First-principles data

PbErCuSe3 (space group Pnma, #62)
functional: r²SCAN shifted to the HSE06 gap
remark: 4f levels left out
computed offset of the absorption onset above the band gap: 0.20 eV
threshold energy for direct absorption of 10 per micrometer: 2.69 eV
α_direct at λ = 589 nm: 0.00 per μm
limiting efficiency of a 0.5-micrometre-thick solar cell based on the direct absorption spectrum: 16.1 %

KTiSn2Cl8 (space group P2/m, #10)
functional: r²SCAN+U+rVV10 shifted to the HSE06 gap
computed offset of the absorption onset above the band gap: 0.23 eV
threshold energy for direct absorption of 10 per micrometer: 3.92 eV
α_direct at λ = 589 nm: 0.00 per μm
limiting efficiency of a 0.5-micrometre-thick solar cell based on the direct absorption spectrum: 3.3 %

KGe2VCl8 (space group P-1, #2)
functional: r²SCAN+U+rVV10 shifted to the HSE06 gap
computed offset of the absorption onset above the band gap: 0.26 eV
threshold energy for direct absorption of 10 per micrometer: 4.18 eV
α_direct at λ = 589 nm: 0.00 per μm
limiting efficiency of a 0.5-micrometre-thick solar cell based on the direct absorption spectrum: 9.5 %

SrLaTi2O6 (space group Pc, #7)
functional: r²SCAN+U shifted to the HSE06 gap
computed offset of the absorption onset above the band gap: 0.43 eV
threshold energy for direct absorption of 10 per micrometer: 1.39 eV
limiting efficiency of a 0.5-micrometre-thick solar cell based on the direct absorption spectrum: 17.3 %

C26H16N2S2 (space group P-1, #2)
functional: r²SCAN+rVV10 shifted to the HSE06 gap
computed offset of the absorption onset above the band gap: 0.00 eV
threshold energy for direct absorption of 10 per micrometer: 2.19 eV
α_direct at λ = 589 nm: 0.00 per μm
limiting efficiency of a 0.5-micrometre-thick solar cell based on the direct absorption spectrum: 18.8 %

RuAl3 (space group P42/mnm, #136)
functional: r²SCAN shifted to the HSE06 gap
computed offset of the absorption onset above the band gap: 0.87 eV
threshold energy for direct absorption of 10 per micrometer: 1.44 eV
α_direct at λ = 589 nm: 36 per μm
limiting efficiency of a 0.5-micrometre-thick solar cell based on the direct absorption spectrum: 6.8 %

CmBr2 (space group P63/mmc, #194)
functional: r²SCAN+rVV10 shifted to the HSE06 gap
computed offset of the absorption onset above the band gap: 0.88 eV
threshold energy for direct absorption of 10 per micrometer: 2.82 eV
α_direct at λ = 589 nm: 0.19 per μm
limiting efficiency of a 0.5-micrometre-thick solar cell based on the direct absorption spectrum: 12.2 %

BaGeRuO5 (space group C2/c)
functional: r²SCAN shifted to the HSE06 gap
computed offset of the absorption onset above the band gap: 0.24 eV
threshold energy for direct absorption of 10 per micrometer: 2.72 eV
α_direct at λ = 589 nm: 0.013 per μm
limiting efficiency of a 0.5-micrometre-thick solar cell based on the direct absorption spectrum: 14.7 %

Ag3VO4 (space group Pmn21)
functional: r²SCAN shifted to the HSE06 gap
computed offset of the absorption onset above the band gap: 0.62 eV
threshold energy for direct absorption of 10 per micrometer: 3.75 eV
α_direct at λ = 589 nm: 0.00 per μm
limiting efficiency of a 0.5-micrometre-thick solar cell based on the direct absorption spectrum: 6.7 %

BaRhV2O8 (space group P-3, #147)
functional: r²SCAN shifted to the HSE06 gap
computed offset of the absorption onset above the band gap: 0.00 eV
threshold energy for direct absorption of 10 per micrometer: 1.57 eV
α_direct at λ = 589 nm: 0.25 per μm
limiting efficiency of a 0.5-micrometre-thick solar cell based on the direct absorption spectrum: 22.0 %

IrSbSe (space group Pca21, #29)
functional: r²SCAN shifted to the HSE06 gap
computed offset of the absorption onset above the band gap: 0.48 eV
threshold energy for direct absorption of 10 per micrometer: 2.34 eV
α_direct at λ = 589 nm: 3.0 per μm
limiting efficiency of a 0.5-micrometre-thick solar cell based on the direct absorption spectrum: 16.0 %

Tl4La3CeSe8 (space group R-3m, #166)
functional: r²SCAN+rVV10 shifted to the HSE06 gap
computed offset of the absorption onset above the band gap: 1.71 eV
threshold energy for direct absorption of 10 per micrometer: 4.26 eV
α_direct at λ = 589 nm: 0.00 per μm
limiting efficiency of a 0.5-micrometre-thick solar cell based on the direct absorption spectrum: 3.1 %

YInTe3 (space group Ama2)
functional: r²SCAN shifted to the HSE06 gap + spin-orbit coupling
computed offset of the absorption onset above the band gap: 0.44 eV
threshold energy for direct absorption of 10 per micrometer: 2.33 eV
α_direct at λ = 589 nm: 4.8 per μm
limiting efficiency of a 0.5-micrometre-thick solar cell based on the direct absorption spectrum: 22.1 %

KRu(PO4)2 (space group P-1, #2)
functional: r²SCAN shifted to the HSE06 gap
computed offset of the absorption onset above the band gap: 0.01 eV
threshold energy for direct absorption of 10 per micrometer: 2.55 eV
α_direct at λ = 589 nm: 0.00 per μm
limiting efficiency of a 0.5-micrometre-thick solar cell based on the direct absorption spectrum: 18.9 %

CsTlGeBr4 (space group I4mm, #107)
functional: r²SCAN+rVV10 shifted to the HSE06 gap
computed offset of the absorption onset above the band gap: 0.01 eV
α_direct at λ = 589 nm: 10 per μm
limiting efficiency of a 0.5-micrometre-thick solar cell based on the direct absorption spectrum: 29.6 %

In7Se10 (space group R32, #155)
functional: r²SCAN+rVV10 shifted to the HSE06 gap
computed offset of the absorption onset above the band gap: 0.22 eV
threshold energy for direct absorption of 10 per micrometer: 3.05 eV
α_direct at λ = 589 nm: 0.51 per μm
limiting efficiency of a 0.5-micrometre-thick solar cell based on the direct absorption spectrum: 17.5 %